Calculated properties

| crystal | symmetry | theory | result |
|---|---|---|---|
| barite-type CrBaO4 | - | PBEsol | unit cell volume (Z = 4) 360.0 Å³ |
| AlGaInP2As | Cm | PBEsol | volume of the conventional unit cell (Z = 4) 544.5 Å³; volume per atom 22.69 Å³ |
| CoPt2Cu | C2/m | r2SCAN | unit-cell volume 108.3 Å³; number of formula units Z 2; volume per atom 13.54 Å³ |
| lithium uranium sulfide (Li2US3) | C2/m | HSE06 | unit cell volume (24 atoms) 482.4 Å³; volume per atom 20.10 Å³ |
| CoGa3 | P42/mnm | HSE06 | volume of the unit cell (Z = 4) 244.2 Å³ |
| PtBaSO6 | P312 | PBEsol | cell volume (Z = 1) 120.1 Å³ |
| GaBaSiH | P3m1 | r2SCAN | unit-cell volume (Z = 1) 83.04 Å³ |
| MoGeSi | I4mm | TPSS | unit cell volume 84.34 Å³; number of atoms in the cell 6 |
| magnesium carbide (Mg2C3) | C2/m | LAK | cell volume V 108.8 Å³; number of formula units Z 2; volume per atom 10.88 Å³ |
| Nb4VIr5 | P4/mmm | PBEsol | unit cell volume 151.3 Å³; number of atoms in the cell 10 |
| intermetallic Al3Cu | Pm-3m | r2SCAN | cell volume (Z = 1) 58.71 Å³ |
| rock-salt LaS | - | RPBE | cell volume V 210.7 Å³; number of formula units Z 4 |
| PuCaO2I | P21/m | r²SCAN+U | conventional cell volume (Z = 2) 232.8 Å³; volume per atom 23.28 Å³ |
| NaAsSeS | Pm | rev-vdW-DF2 | unit cell volume (4 atoms) 94.60 Å³ |
| palladium germanide (PdGe) | P63/mmc | optB88-vdW | volume of the unit cell 71.13 Å³; number of formula units Z 2 |
| zinc cadmium selenide (ZnCdSe2) | P-4m2 | PET-OMat-S (machine-learned potential) | unit-cell volume 213.0 Å³; number of formula units Z 2 |